Calculated properties

When the (010) face of RuMo2Nb3 (space group Cmmm) (t_film = 13.5 Å) is calculated with r²SCAN+SOC (remark: doubtful: it includes the strain energy of another functional's geometry), the E_surf is 2.66 J m⁻².
We ran PBEsol on the (100) face of AlSb (space group P42/mnm) (t_film = 11.2 Å) and found that its E_surf is 0.37 J m⁻².
We ran r2SCAN on the (110) face of Al2Ag5Ni (space group P4/mmm) (spin polarization neglected) and found that its E_surf is 1.16 J m⁻².
When the (11-20) face of hcp Fe is calculated with r2SCAN (remark: perhaps lowered by a distortion), the E_surf is 1.61 J m⁻². Experiment gives Fe (phase not stated) a mean surface energy of 1.95 J/m² (solid-vapor surface).